{"compound": "trigonal Sn2CuCoZr2", "space_group": "P3m1", "method": "PBEsol+DMFT at 600 K with a fixed double counting, paramagnetic", "DMFT spectral gap in the paramagnetic state [eV]": 0.0, "DMFT mass renormalization": 1.20, "DMFT Sommerfeld coefficient per mole of formula units [mJ/(mol K²)]": 2.2, "DMFT instantaneous local magnetic moment [μB]": 1.433, "long-lived local magnetic moment (DMFT) [μB]": 0.08}
{"compound": "TmNiGa", "space_group": "Pnma", "method": "r2SCAN+DMFT at 600 K with a fixed double counting, paramagnetic", "remark": "4f levels left out; 4f moments left out", "DMFT spectral gap in the paramagnetic state [eV]": 0.0, "DMFT mass renormalization": 1.10, "DMFT Sommerfeld coefficient per mole of formula units [mJ/(mol K²)]": 4.1, "largest unscreened (instantaneous) local moment along one axis within DMFT [μB]": 1.00, "largest long-lived local moment along one axis in paramagnetic DMFT [μB]": 0.00}
{"compound": "FeCoSi", "space_group": "Pnma", "method": "r2SCAN+DMFT at 600 K with a fixed double counting, paramagnetic", "DMFT spectral gap in the paramagnetic state [eV]": 0.0, "largest unscreened (instantaneous) local moment along one axis within DMFT [μB]": 1.84, "largest long-lived local moment along one axis in paramagnetic DMFT [μB]": 0.75}